cubic PbSr6O8 in #225 | r2SCAN | mean Bader charge on strontium atoms 1.57 e | mean Bader charge on lead atoms 1.95 e | mean Bader charge on oxygen atoms -1.42 e